DFT results

ZnSn2Bi (R3m) was studied in PET-MAD-S 1.6 (machine-learned potential), where its cell volume (hexagonal axes, Z = 3) equals 325.0 Å³.